* Rb3ZnF6 (space group I4/m): HSE06 calculated band gap 1.1 eV
* Sr5Si2N6 (space group C2/c), at 600 K: r2SCAN frequency below which heat is carried in 100 nm grains (50%) 91 cm-1, frequency below which heat is carried in 100 nm grains (90%) 645 cm-1
* orthorhombic Y2SiO4S (space group #57), at 300 K: r2SCAN lattice thermal conductivity (a) 3.0 W/(m K), lattice thermal conductivity (b) 5.3 W/(m K), lattice thermal conductivity (c) 3.2 W/(m K)
* tetragonal ZnPbAs2 (space group #122): PET-OMat-S (machine-learned potential) (remark: metallic, and in good metals electrons carry most of the heat; the lattice part leaves out scattering by electrons, so may be too high) lowest optical phonon at the zone centre (negative if imaginary) 46.77 cm⁻¹, mean lattice thermal conductivity at 300 K 6.058 W/(m K), lattice thermal conductivity across the c axis at 300 K 6.128 W/(m K), lattice thermal conductivity along the c axis at 300 K 5.920 W/(m K), mean lattice thermal conductivity at 300 K with a single isotope of each element 6.091 W/(m K)
* monoclinic Ba3Zn2As2P2 (space group #12): r2SCAN+rVV10 electrons per atom (filled shells, As 4p) 4.4, band centre from the Fermi level (filled shells, As 4p) -2.47 eV, electrons per atom (filled shells, P 3p) 4.8, band centre from the Fermi level (filled shells, P 3p) -2.37 eV
* orthorhombic Sr2Au3Ga (space group #25): PET-OMAD-S (machine-learned potential) lowest optical phonon at the zone centre (negative if imaginary) 48.38 cm⁻¹
* monoclinic Ca6TeSe5 (space group #12), at 600 K: r2SCAN+rVV10 lattice thermal conductivity within one 100 nm grain (a) 2.7 W/(m K), lattice thermal conductivity within one 100 nm grain (b) 2.5 W/(m K), lattice thermal conductivity within one 100 nm grain (c) 2.8 W/(m K)
* Ca2FeAlO5 (space group Ima2): r2SCAN+U net moment 0.0 μB per atom